{"compound": "monoclinic Fe3Sm4B6", "space_group": "C2/m, no. 12", "method": "r2SCAN", "shear modulus [GPa]": 44.0, "Young's modulus [GPa]": 115, "Poisson ratio": 0.30, "density [g/cm³]": 7.40, "hydrostatic bulk modulus [GPa]": 91.6, "universal anisotropy index": 12}
{"compound": "orthorhombic InMnBr3", "space_group": "Pnma, no. 62", "method": "r2SCAN+U+rVV10", "shear modulus [GPa]": 11.6, "Young's modulus [GPa]": 29.7, "Poisson ratio": 0.28, "density [g/cm³]": 4.81, "hydrostatic bulk modulus [GPa]": 22.0, "universal anisotropy index": 0.62}
{"compound": "hexagonal IrLa", "space_group": "P63/mmc, no. 194", "method": "r2SCAN", "shear modulus [GPa]": 31.2, "Young's modulus [GPa]": 84.7, "Poisson ratio": 0.36, "density [g/cm³]": 11, "hydrostatic bulk modulus [GPa]": 99.5, "universal anisotropy index": 0.02}
{"compound": "YPTeS3", "space_group": "P-1", "method": "r2SCAN+rVV10", "shear modulus [GPa]": 11.5, "Young's modulus [GPa]": 28.2, "Poisson ratio": 0.23, "density [g/cm³]": 3.56, "hydrostatic bulk modulus [GPa]": 12.4, "universal anisotropy index": 4.8}
{"compound": "monoclinic GaY4Te2Se", "space_group": "P2/m, no. 10", "method": "r2SCAN+rVV10", "shear modulus [GPa]": 40.1, "Young's modulus [GPa]": 100, "Poisson ratio": 0.25, "density [g/cm³]": 5.84, "hydrostatic bulk modulus [GPa]": 66.4, "universal anisotropy index": 1.2}
{"compound": "orthorhombic LaPSe", "space_group": "Pnma, no. 62", "method": "r2SCAN+rVV10", "shear modulus [GPa]": 40.1, "Young's modulus [GPa]": 101, "Poisson ratio": 0.26, "density [g/cm³]": 5.56, "hydrostatic bulk modulus [GPa]": 68.6, "universal anisotropy index": 0.38}
{"compound": "γ-trititanium pentaoxide", "method": "r2SCAN+U", "shear modulus [GPa]": 87.1, "Young's modulus [GPa]": 227, "Poisson ratio": 0.30, "density [g/cm³]": 4.26, "hydrostatic bulk modulus [GPa]": 190, "universal anisotropy index": 0.31, "experimental value": "density 4.35 g/cm³ (γ, monoclinic, X-ray density)"}
{"compound": "orthorhombic RhCoSr2O5", "space_group": "Cmc21, no. 36", "method": "r2SCAN+U", "shear modulus [GPa]": 46.6, "Young's modulus [GPa]": 118, "Poisson ratio": 0.26, "density [g/cm³]": 5.99, "hydrostatic bulk modulus [GPa]": 74.0, "universal anisotropy index": 1.6}
{"compound": "tetragonal BiDyNdO4Br", "space_group": "P4mm, no. 99", "method": "r2SCAN", "shear modulus [GPa]": 36, "Young's modulus [GPa]": 90}
{"compound": "monoclinic SnGeSe2", "space_group": "P21/m, no. 11", "method": "r2SCAN+rVV10", "shear modulus [GPa]": 19.5, "Young's modulus [GPa]": 47.9, "Poisson ratio": 0.23, "density [g/cm³]": 5.69, "hydrostatic bulk modulus [GPa]": 27.0, "universal anisotropy index": 1.8}
{"compound": "monoclinic AgY6S4", "space_group": "C2/m, no. 12", "method": "r2SCAN", "shear modulus [GPa]": 39, "Young's modulus [GPa]": 101}
{"compound": "orthorhombic YCa3Sb2", "space_group": "Immm, no. 71", "method": "r2SCAN+rVV10", "shear modulus [GPa]": 30.4, "Young's modulus [GPa]": 74.0, "Poisson ratio": 0.22, "density [g/cm³]": 4.08, "hydrostatic bulk modulus [GPa]": 42.6, "universal anisotropy index": 0.21}
{"compound": "BaSi7N10", "space_group": "Pc", "method": "r2SCAN", "shear modulus [GPa]": 112, "Young's modulus [GPa]": 278}
{"compound": "ScRuPtAl", "space_group": "Pmmm", "method": "r2SCAN", "shear modulus [GPa]": 90.1, "Young's modulus [GPa]": 232, "Poisson ratio": 0.29, "density [g/cm³]": 10.1, "hydrostatic bulk modulus [GPa]": 184, "universal anisotropy index": 0.20}
{"compound": "CsCl-type TmAu", "space_group": "Pm-3m", "method": "r2SCAN", "shear modulus [GPa]": 38, "Young's modulus [GPa]": 103}
{"compound": "hexagonal Zn10LaCa", "space_group": "P6/mmm, no. 191", "method": "r2SCAN", "shear modulus [GPa]": 44, "Young's modulus [GPa]": 112}
{"compound": "Cd2V2O7", "space_group": "C2/m", "method": "r2SCAN", "shear modulus [GPa]": 30, "Young's modulus [GPa]": 81}
{"compound": "ZnO", "space_group": "P3m1", "method": "r2SCAN", "shear modulus [GPa]": 41.8, "Young's modulus [GPa]": 115, "Poisson ratio": 0.37, "density [g/cm³]": 5.72, "hydrostatic bulk modulus [GPa]": 150, "universal anisotropy index": 0.16, "experimental value": "ZnO (P63mc): shear modulus 46 GPa (polycrystal, 298 K), Young's modulus 123 GPa (298 K, isotropic average from single-crystal elastic constants); ZnO (zincite, P63mc): Poisson's ratio 0.357 (polycrystal, 298 K, 99% dense, ultrasonic interferometry), density 5.6 g/cm³ (synthetic), bulk modulus 142.6 GPa (single crystal, 298 K, adiabatic, constant electric field)"}
{"compound": "monoclinic SnCu5", "space_group": "C2, no. 5", "method": "r2SCAN", "shear modulus [GPa]": 34.5, "Young's modulus [GPa]": 95.5, "Poisson ratio": 0.38, "density [g/cm³]": 9.20, "hydrostatic bulk modulus [GPa]": 138, "universal anisotropy index": 2.0}
{"compound": "monoclinic PrHF10B2", "space_group": "P21/m, no. 11", "method": "r2SCAN", "shear modulus [GPa]": 19.9, "Young's modulus [GPa]": 51.5, "Poisson ratio": 0.30, "density [g/cm³]": 3.41, "hydrostatic bulk modulus [GPa]": 41.4, "universal anisotropy index": 1.4}
{"compound": "tetragonal Cu3RuSr2Ge4", "space_group": "P-4m2, no. 115", "method": "r2SCAN", "shear modulus [GPa]": 42.8, "Young's modulus [GPa]": 110, "Poisson ratio": 0.29, "density [g/cm³]": 6.80, "hydrostatic bulk modulus [GPa]": 85.4, "universal anisotropy index": 0.21}
{"compound": "eldfellite-type NaVS2O8", "method": "r2SCAN+U", "shear modulus [GPa]": 30.8, "Young's modulus [GPa]": 74.7, "Poisson ratio": 0.21, "density [g/cm³]": 2.99, "hydrostatic bulk modulus [GPa]": 33.0, "universal anisotropy index": 1.8}
{"compound": "tetragonal ZnMn3", "space_group": "P4/mmm, no. 123", "method": "r2SCAN", "shear modulus [GPa]": 55.4, "Young's modulus [GPa]": 137, "Poisson ratio": 0.24, "density [g/cm³]": 6.59, "hydrostatic bulk modulus [GPa]": 86.3, "universal anisotropy index": 2.6}
{"compound": "rhombohedral SrNiSe2O8", "space_group": "R-3, no. 148", "method": "r2SCAN+U", "shear modulus [GPa]": 35.7, "Young's modulus [GPa]": 89.7, "Poisson ratio": 0.26, "density [g/cm³]": 4.72, "hydrostatic bulk modulus [GPa]": 58.5, "universal anisotropy index": 0.70}